Calculated properties

Formula, Space group, Theory, net spin moment [μ_B/atom]
Am4O4S3, No. 38, r2SCAN meta-GGA, 2.18